According to DFT-PBEsol, Ni3Au6Sn2Bi (space group P3m1) has a unit-cell volume (12 atoms) of 215.9 Å³.

At the r2SCAN+rVV10 level, C₁₄H₁₄FNO₂ (space group P1̄) shows a unit-cell volume of 554.2 Å³, a number of atoms in the cell of 64 and a volume per atom of 8.660 Å³.

According to DFT-r2SCAN, Hf₄Ge₂N₃ (space group P6₃/mmc) has a unit-cell volume (Z = 2) of 255.1 Å³.

According to r2SCAN+rVV10, Ba₂Au₄SnSb₃ (space group P4̄m2) has a unit-cell volume of 262.0 Å³, a number of formula units Z of 1 and a volume per atom of 26.20 Å³.

At the PET-OMat-S (machine-learned potential) level, Na2InBiCl6 (space group R3) shows a unit-cell volume (hexagonal axes, Z = 3) of 914.4 Å³.

According to r2SCAN+rVV10, scheelite ThGeO₄ has a unit-cell volume of 304.1 Å³ and a number of atoms in the cell of 24.

According to DFT-r2SCAN, Bi₈MnAl₇(BO₃)₁₆ (space group C2) has a unit-cell volume (Z = 2) of 2125 Å³.

At the DFT-PBE level, ZrMoN₂ (space group P3̄m1) shows a unit-cell volume of 44.66 Å³ and a number of formula units Z of 1.

At the DFT-r2SCAN level, Ga₄InN₅ (space group R3̄m) shows a unit-cell volume (hexagonal axes) of 300.4 Å³, a number of formula units Z of 3 and a volume per atom of 10.01 Å³.

According to DFT-PBEsol, Ti₂SiGe (space group C2/m) has a unit-cell volume of 119.3 Å³ and a number of formula units Z of 2.

At the DFT-PBEsol level, In₂AlP₂As (space group P3m1) shows a unit-cell volume (Z = 1) of 147.2 Å³ and a volume per atom of 24.54 Å³.

At the DFT (LDA) level, RbO (space group F4̄3m) shows a unit-cell volume of 218.2 Å³ and a number of atoms in the cell of 8.

At the r2SCAN+rVV10 level, Ca2AtCl3 (space group C2/m) shows a unit-cell volume of 779.8 Å³, a number of formula units Z of 4 and a volume per atom of 32.49 Å³.

According to DFT-r2SCAN, FeSiN₂ (space group Cc) has a unit-cell volume of 164.0 Å³ and a number of atoms in the cell of 16.

At the DFT-HSE06 level, SnGe2SiS8 (space group P2) shows a unit-cell volume (12 atoms) of 303.8 Å³ and a volume per atom of 25.32 Å³.

According to SG4, Pd₆Ni₂AgSn₃ (space group C2/m) has a unit-cell volume of 365.2 Å³, a number of atoms in the cell of 24 and a volume per atom of 15.22 Å³.

At the DFT-r2SCAN level, Mg₂Hg₃O₅ (space group I4/mmm) shows a unit-cell volume of 257.6 Å³ and a number of formula units Z of 2.

According to PET-OMat (a learned potential that was trained on PBE), at its own relaxed structure and not DFT's, Pt₂Al₃ (space group P3̄m1) has a unit-cell volume (Z = 1) of 81.40 Å³ and a volume per atom of 16.28 Å³.

At the DFT-PBEsol level, WS3 (space group P4/mbm) shows a unit-cell volume (Z = 4) of 504.5 Å³ and a volume per atom of 31.53 Å³.

At the DFT-HSE06 level, MnAlF₅ (space group Immm) shows a unit-cell volume (14 atoms) of 172.3 Å³.

According to DFT-PBE, AlGaN₂ (space group Cm) has a unit-cell volume of 268.5 Å³ and a number of formula units Z of 6.

According to DFT-PBEsol, SbVO₄ (space group I4̄m2) (remark: not the ground state) has a unit-cell volume of 149.1 Å³, a number of formula units Z of 2 and a volume per atom of 12.42 Å³.

According to HSEsol, PdV (space group Pm3̄m) has a unit-cell volume (2 atoms) of 29.83 Å³.

According to DFT-PBEsol, CdZnO2 (space group P4/mmm) has a unit-cell volume (4 atoms) of 46.21 Å³.

According to r2SCANh, Sr₆CdSn(BO₃)₆ (space group R3̄) has a unit-cell volume (hexagonal axes) of 1189 Å³ and a number of formula units Z of 3.

According to PET-OMat-S (machine-learned potential), L12 CrPd3 (space group Pm-3m) (remark: not the ground state) has a unit-cell volume (4 atoms) of 59.24 Å³.

At the DFT-r2SCAN level, Cu₃Al₅ (space group C2/m) shows a unit-cell volume (Z = 2) of 223.1 Å³ and a volume per atom of 13.94 Å³.

According to DFT-HSE06, CaCd (space group Pnma) has a unit-cell volume (8 atoms) of 246.3 Å³.

At the r2SCAN+U+rVV10 level, MnBr₂ (space group R3̄) shows a unit-cell volume (hexagonal axes) of 2952 Å³, a number of atoms in the cell of 108 and a volume per atom of 27.33 Å³.

At the r2SCAN+U level, Na₃Cu₂FeO₆ (space group C2/m) shows a unit-cell volume of 245.5 Å³ and a number of atoms in the cell of 24.

At the DFT-PBE level, witherite (BaCO₃) shows a unit-cell volume (20 atoms) of 315.2 Å³.

At the PET-MAD-S 1.6 (machine-learned potential) level, ZnAl2O4 spinel (space group Fd-3m) shows a unit-cell volume (Z = 8) of 527.1 Å³.